Calculated properties

NbSeS (space group Pnma, No. 62) was studied in r2SCAN+rVV10 (remark: the magnetic order is undecided), where its net magnetization equals 0.29 Bohr magnetons per atom. Within DFT-r2SCAN, HfPdAs (space group I4/mmm, No. 139) is found to have an arsenic 4p occupation number per atom of 3.7 and an arsenic 4p band centre (filled states only, Fermi level at zero) of -4.77 eV. Within r2SCAN+D3(BJ)-ATM, the (100) surface of ScPdCu (space group Cmcm) (4.2 Å film) is found to have a work function of 4.10 eV. Within r2SCAN+rVV10, AgCuGa$_2$Te$_2$Se$_2$ (space group C2, No. 5) is found to have a ΔE$_{hull}$ of 34 meV/atom, a cohesive energy E$_c$ of 3.37 eV/atom, a crystal density of 5.86 g/cm3 and a formation enthalpy with spin-orbit coupling of -0.392 eV/atom.